Calculated properties

Ni7RhGe8 (P-1, no. 2) was studied in r²SCAN, where its net moment per formula unit equals 0.00 μB.

BaCrS2 (P4/nmm, no. 129) was studied in HISS (remark: other calculations of this phase find no net moment), where its net moment per formula unit equals 4.0 μB.

Within r2SCAN+rVV10, Ca2HgN (R-3m) is found to have a net moment per formula unit of 0.00 μB.

Within r2SCANh, CuCd2InS4 (I-42m, no. 121) is found to have a net moment per formula unit of 0.00 μB.

Within r²SCAN, LuIrO4 (Cmc21) (remark: the magnetic order is undecided) is found to have a net moment per formula unit of 0.00 μB.

ZrV3S5Te3 (P3m1, no. 156) was studied in r2SCAN+D3(BJ) (remark: another spin order may be lower), where its net moment per formula unit equals 3.73 μB.

UPb (Pm-3m, no. 221) was studied in r²SCAN (remark: another spin order may be lower), where its net moment per formula unit equals 3.74 μB.

Within SCAN+rVV10, VSnS3Se (P3m1, no. 156) (remark: another spin order may be lower) is found to have a net moment per formula unit of 1.02 μB.